DFT results

| Compound | Space group | System | Theory | Remark | Net magnetic moment [μB per atom] | expt. |
|---|---|---|---|---|---|---|
| Pb4ZnAu3Y4 | P-43m, #215 | - | r²SCAN | - | 0.00 | - |
| WC-type NbN | - | - | r²SCAN | - | 0.00 | - |
| GaFeCr2N | P4/mmm, #123 | ε_biax = +2.4% in the (001) plane | PBEsol+SOC | - | 0.28 | - |
| θ-MnN | I4/mmm, #139 | ε_biax = +0.8% in the (001) plane | LDA | - | 0.00 | - |
| FeF2 | I4/mmm, #139 | - | HISS | - | 0.00 | FeF2 (amorphous): saturation moment per atom = 1.3 μB (film, approximate; saturated at high field, below 21 K, magnetization) |
| CoBO3 | P-31c, #163 | - | r²SCAN | - | 0.00 | - |
| Bi5S8 | F-43m, #216 | - | r2SCAN+rVV10 | - | 0.07 | - |
| Cd2CuTl3F9 | C2/m, #12 | - | r²SCAN | - | 0.07 | - |
| HfTe3 | P21/m | - | r2SCAN+rVV10 | - | 0.00 | - |
| FeYSbO6 | P312, #149 | - | r2SCAN+U | - | 0.44 | - |
| CoBaSe2O8 | R-3, #148 | parallel spin configuration | r²SCAN | - | 0.25 | - |
| Bi2PbTl5 | Pbam, #55 | - | r2SCAN+rVV10 | - | 0.00 | - |
| Fe4TaHf | F-43m, #216 | - | r²SCAN | - | 1.24 | - |
| Sc16Ge11Te | P-4 | - | r²SCAN | the magnetic order is undecided | 0.07 | - |
| Mn2VCl6 | C2/m | - | r2SCAN+U+rVV10 | - | 0.00 | - |
| Au2NiIn | I-4m2 | on the lattice of Au2AgIn | WC | - | 0.00 | - |
| CoMn2V3 | P4/mmm, #123 | - | PBEsol | - | 0.26 | - |
| MnW2B4 | Immm | - | BEEF-vdW | - | 0.27 | - |
| Fe3LaSr2O9 | P-3m1, #164 | ε_biax = -1% in the (0001) plane | HSE06 | - | 0.87 | - |
| Cd4SeS3 | Pmn21 | - | r²SCAN | - | 0.00 | - |
| B2 NiMn | Pm-3m | - | r2SCAN-L | - | 2.24 | - |
| Zr5Ge3 | Pnma | - | r²SCAN | - | 0.00 | - |
| Sr5GeP2 | C2, #5 | - | r²SCAN | - | 0.00 | - |
| MnCsBr3 | P63/mmc, #194 | - | LDA | not the ground state | 1.00 | - |
| SnFe4Hf | F-43m, #216 | - | r²SCAN | - | 1.58 | - |
| Al8Cr5 | I4/m, #87 | - | r²SCAN | - | 0.00 | - |
| ZnIrFeTi | I-4m2, #119 | - | r²SCAN | - | 0.00 | - |
| high-BaSi2O5 | - | - | r²SCAN | - | 0.00 | - |
| SnCeLi2S4 | P2/m, #10 | - | r²SCAN | - | 0.09 | - |
| EuCa3Cl4F4 | P4mm, #99 | - | r²SCAN | - | 0.58 | - |
| AgCr3Se8 | C2/m, #12 | FM | r2SCAN+rVV10 | - | 0.31 | - |
| CoInSn4 | C2/c | - | r²SCAN | - | 0.13 | - |